Calculated properties

crystal	symmetry	case	functional	remark	calculated band gap [eV]
Y4Pt4Ga	C2/m	-	MS-PBEl	-	0.0
Ga12PoS11	P1, No. 1	-	HSE06+D3	-	1.6
Al2Y13	P-1, No. 2	-	r2SCAN	-	0.0
HfMn2O6Sn	R3, No. 146	-	r²SCAN+U	-	2.7
Be2(BO3)I	R-3c	-	r2SCAN	-	4.4
ordered CdS0.5Te0.5	R3m, No. 160	R3m site ordering, fraction of unlike pairs = 25%	HSE06	-	0.9
Br3CsPd	P63/mmc, No. 194	-	HSE06	-	0.0
Al2GaRhSc3Sn2	Amm2, No. 38	-	AM05	-	0.0
Bi2O4Zn	C2/m, No. 12	-	HSE06	-	2.9
orthorhombic S2Si	-	uniaxial ε_[100] = -1.5%, ε⊥ = 0	DD-RSH-CAM	doubtful: the k-points may have missed a band edge, or a crossing of bands	5.1
NZnZr3	Pm-3m, No. 221	-	HSE06	-	0.0
Ag6F12Ge	R-3, No. 148	-	HSE06	-	0.0
AuCu3-type Sn3Y	Pm-3m, No. 221	-	LDA	-	0.0
Ba2AmB6O12	R-3	-	HSE06	-	1.4
Bi2O2Se	I4/mmm, No. 139	under 10 GPa pressure	DD-r²SCANH	-	1.2
CaSe3Sn2	Immm, No. 71	[001], [010] shear strain component = +2.25%	DD-RSH-CAM	-	0.7